Calculated properties

## BaAsSe3 [P2_1/c], temp. 300 K
r2SCAN+rVV10 results
median free path (heat carriers): 26 nm
median speed (heat carriers): 1.5 km/s
median lifetime (heat carriers): 14 ps

## CoCr(BO3)2 [R-3], temp. 300 K
r2SCAN+U results
median free path (heat carriers): 77 nm
median speed (heat carriers): 5.0 km/s
median lifetime (heat carriers): 14 ps

## MnGaAlSe4 [I-4], temp. 300 K
r2SCAN+rVV10 results
median free path (heat carriers): 87 nm
median speed (heat carriers): 2.2 km/s
median lifetime (heat carriers): 36 ps

## Tm2CuB4O10 [P21/c], at 600 K
r²SCAN results
median free path (heat carriers): 26 nm
median speed (heat carriers): 3.4 km/s
median lifetime (heat carriers): 7.4 ps

## MnScO3 [P6_3cm], temp. 600 K
r2SCAN+U results
median free path (heat carriers): 21 nm
median speed (heat carriers): 4.4 km/s
median lifetime (heat carriers): 3.2 ps

## MgNiCo3O8 [R-3m], temp. 300 K
r2SCAN+U results
median free path (heat carriers): 58 nm
median speed (heat carriers): 4.2 km/s
median lifetime (heat carriers): 13 ps

## NaBa3SbO6 [R-3c], at 300 K
r²SCAN results
median free path (heat carriers): 42 nm
median speed (heat carriers): 2.5 km/s
median lifetime (heat carriers): 16 ps

## L10-ordered MnGa, temp. 300 K
r²SCAN results
median free path (heat carriers): 14 nm
median speed (heat carriers): 2.3 km/s
median lifetime (heat carriers): 5.4 ps